V2AuAl [P4/mmm] | DFT (r2SCAN) | reflectivity at 450 nm: 51 % | reflectivity at 550 nm: 52 % | reflectivity at 633 nm: 47 % | reflectivity at 650 nm: 47 %
TiAlN2(001) [rock salt (100)]/Pr(0001) interface | r2SCAN+rVV10 | interface separation energy: 1.78 J m⁻² | shortest nearest-neighbour distance across the interface: 2.77 Å | contact potential difference (CPD): -1.77 eV
TaWO6 [Fm-3m] | hybrid DFT (HSE06) | size of the largest magnetic moment inside any oxygen atomic sphere: 0.19 μ_B
Li4Mn3HfS8 [R-3m] | DFT (r2SCAN) | density of electronic states at εF: 0.32 per eV per atom
ZnSnP2(100)/Si(100) interface, lattice match 3 | r2SCAN+rVV10 | interface separation work (W_sep): 1.58 J m⁻² | smallest atom-to-atom distance between the two slabs: 2.29 Å | interface dipole energy: 0.32 eV
Zr3AgN [Pm-3m] | DFT (r2SCAN) | electric field gradient Vzz at Zr: -14.4 ×10²¹ V/m² | EFG asymmetry (Zr): 0.00 | modulus of the zirconium nuclear quadrupole coupling e²Qq/h: 61.4 MHz | highest NQR transition frequency for Zr: 18.4 MHz | electric field gradient Vzz at Ag: 0.00 ×10²¹ V/m² | electric field gradient Vzz at N: 0.00 ×10²¹ V/m²
GaSn [Pmmn] | DFT (r2SCAN) | ρλ figure of merit along the worst transport axis: 17.4 ×10⁻¹⁶ Ω m²
BaSn2Te3 [P-3m1], P-3m1 order with 17% unlike pairs | WC (remark: doubtful: it includes the strain energy of another functional's geometry) | total energy with respect to the P-3m1 configuration with 33% unlike-atom pairs: -12.74 meV atom⁻¹
C3H5F6FeN4O3P [P-1] | r2SCAN+rVV10 shifted to the HSE06 gap | threshold energy for direct absorption of 1 per micrometer: 3.26 eV | computed excess of the optical onset over the energy gap: 0.02 eV | threshold energy for direct absorption of 10 per micrometer: 3.29 eV | 589 nm absorption coefficient due to k-conserving transitions: 0.00 per μm | theoretical maximum power conversion efficiency of a 0.5 μm thick solar cell from direct absorption: 2.0 %
RbLiOsO4 [I-4] | r2SCAN with spin–orbit coupling | electronic band gap at the r2SCAN+SOC level: 1.25 eV
HfZrGa [P4/nmm] | HSEsol | computed Eg: 0.00 eV
SrGeTeO6 [P312], (0001) facet, terminated by a half layer of Sr, with 3 O beneath, from the bulk band edges | DFT (r2SCAN) | surface EA: 0.78 eV
zircon-type hafnium(IV) silicate, tantalum substituting for silicon | r2SCAN with HSE06 band edges (remark: further charges may be stable) | N_unpaired (q = +1): 0.00 | N_unpaired (q = 0): 1 | N_unpaired (q = -2): 1
CaLaGaGe [Amm2], with the lattice vectors of CaLaGaSi | hybrid DFT (HSE06) | bulk modulus B: 59 GPa
Nb(110) on GaN(11−20) (wurtzite structure) | r2SCAN+rVV10 | equilibrium interface separation deq: 1.69 Å
SrMo6Te6 [P-6] | r2SCAN+rVV10 | reflectivity at 450 nm: 47 % | reflectivity at 550 nm: 42 % | reflectivity at 633 nm: 42 % | reflectivity at 650 nm: 42 %
ZrNiBi [Cmcm] | r2SCAN+rVV10 | distance between nearest nickel atoms: 2.44 Å | NN Zr–Ni separation: 2.68 Å | NN Ni–Bi separation: 2.72 Å
MgAg2Sb [P4/mmm] | DFT (r2SCAN) | real part ε1 of the complex permittivity for 633 nm light: 2.9 | imaginary part of the dielectric function at 633 nm: 29
HfZr3CN3 [Pm-3m] | DFT (r2SCAN) | mean atoms-in-molecules (AIM) charge on Hf: 2.08 e | mean atoms-in-molecules (AIM) charge on Zr: 1.99 e | mean atoms-in-molecules (AIM) charge on C: -2.15 e | mean atoms-in-molecules (AIM) charge on N: -1.97 e
Rh3Bi2As2 [P21/c] | DFT (r2SCAN) | avg. Bader vol. (Rh): 17.9 Å3 | avg. Bader vol. (Bi): 24.3 Å3 | avg. Bader vol. (As): 19.6 Å3
BaAg2MgV2O8 [P-3], molybdenum substituting for vanadium | r2SCAN with HSE06 band edges | donor level (+/0) above Ev: 3.43 eV | donor ionization energy (+/0): 1.00 eV | acceptor ionization energy (0/-): 3.76 eV | acceptor level (0/-) below Ec: 0.67 eV
Sr3Pt5Al6 [Pmmn] | DFT (r2SCAN) | ΔHf: -0.96 eV/atom
CdZn4Te4Se [Imm2], n-type conduction | r2SCAN with spin–orbit coupling | (PF/τ)_max (600 K, abs(S) ≥ 100 μV/K): 3.5 ×10¹⁰ W/(m K² s) | (PF/τ)_max (900 K, abs(S) ≥ 100 μV/K): 7.4 ×10¹⁰ W/(m K² s)
Ni3Ir [I4/mmm] | DFT (r2SCAN) | mean combined spin moment of each Ir atom and the polarization it induces: 0.76 μ_B
LiMgIn [P63/mmc] | DFT (r2SCAN) | middle principal plasma frequency normalised by the highest: 0.90 | solar absorptivity of a planar surface: 22 % | daylight transmittance at a film thickness of 10 nm: 25 % | −ε′/ε″ (633 nm): 1.08 | 633 nm reflectivity: 75 % | reflectance difference between polarizations at 633 nm: 0 points
BiCu2InSe4 [I-42m] | r2SCAN+rVV10 | vibrational contribution to the free energy at 50 K: 21 meV atom⁻¹ | vibrational contribution to the free energy at 100 K: 13 meV atom⁻¹ | vibrational contribution to the free energy at 200 K: -16 meV atom⁻¹ | vibrational contribution to the free energy at 298 K: -56 meV atom⁻¹ | vibrational contribution to the free energy at 600 K: -224 meV atom⁻¹ | vibrational contribution to the free energy at 1000 K: -506 meV atom⁻¹
SrCu4Sb4 [I4/m] | hybrid DFT (HSE06) | near-Fermi-level density of states (DOS, window half-width ≈ 0.2 eV): 0.292 states/eV per atom
Zr2O(AsO4)2 [Cmce] | DFT (r2SCAN) | vibrational contribution to the free energy at 50 K: 74 meV atom⁻¹ | vibrational contribution to the free energy at 100 K: 73 meV atom⁻¹ | vibrational contribution to the free energy at 200 K: 64 meV atom⁻¹ | vibrational contribution to the free energy at 298 K: 47 meV atom⁻¹ | vibrational contribution to the free energy at 600 K: -37 meV atom⁻¹ | vibrational contribution to the free energy at 1000 K: -203 meV atom⁻¹
scheelite-type potassium tetraoxotechnetate(VII), nitrogen substituting for oxygen | hybrid DFT (HSE06) | acceptor ionization energy (0/-): 2.87 eV | acceptor level (0/-) below Ec: 1.90 eV
ScNbxTa1−xO4 (x = 0.75) [P2/c], configurationally random alloy | hybrid DFT (HSE06) | computed band-gap energy (incl. SOC): 5.22 eV | computed Eg (direct): 5.23 eV | computed Eg bowing factor: 0.54 eV
Ba2YMn3O8 [P4/mmm] | hybrid DFT (HSE06) | size of the largest magnetic moment inside any manganese atomic sphere: 3.62 μ_B
V3MoRu2 [Cmmm] | DFT (r2SCAN) | atomic volume: 13.6 Å3/atom